Simulation summary

Task: estimate the HSE result for wurtzite CdTe (P63mc).
Answer: conventional cell volume (Z = 2) 141.5 Å³ and volume per atom 35.36 Å³

Task: estimate the r2SCAN+SOC result for VW3CN3 (Amm2).
Answer: conventional cell volume 157.6 Å³ and number of formula units Z 2

Task: estimate the PBE0 result for hcp Hf.
Answer: conventional cell volume (2 atoms) 45.58 Å³ and volume per atom 22.79 Å³

Task: estimate the r²SCAN result for BeZnS2 (Pna2_1).
Answer: conventional cell volume (Z = 4) 269.1 Å³

Task: estimate the r2SCAN+rVV10 result for defect chalcopyrite CdAl2S4 (I-4).
Answer: conventional cell volume 312.5 Å³ and number of formula units Z 2

Task: estimate the SCAN+rVV10 result for NbVS3Te (P3m1).
Answer: conventional cell volume (Z = 1) 121.8 Å³

Task: estimate the r²SCAN result for MoAl (P4/nmm).
Answer: conventional cell volume 60.92 Å³ and number of formula units Z 2

Q: What does BEEF-vdW give for NiAgCu3Al2 (Cm) (remark: doubtful: it relaxed to a cell whose proportions differ from the given one's by over 8%)?
A: The conventional cell volume (14 atoms) is 189.8 Å³.

Task: estimate the r²SCAN result for Pb2(VO)3(SeO3)5 (Pnma).
Answer: conventional cell volume (Z = 4) 1653 Å³

Task: estimate the r²SCAN result for NbIn8S (P-3m1).
Answer: conventional cell volume 494.0 Å³, number of atoms in the cell 20 and volume per atom 24.70 Å³

Task: estimate the PET-OMAD-S (machine-learned potential) result for Ga4PAs2Sb (P-4m2).
Answer: conventional cell volume 186.8 Å³, number of atoms in the cell 8 and volume per atom 23.35 Å³

Task: estimate the GGA-PBEsol result for Fe2Ge (P-62m).
Answer: conventional cell volume (Z = 3) 107.8 Å³ and volume per atom 11.97 Å³